Formula	Symmetry	Method	Unit cell volume [Å³]	Number of formula units Z	Volume per atom [Å³]
GeO8TiZr2	C222	PBEsol	301.9	2	12.58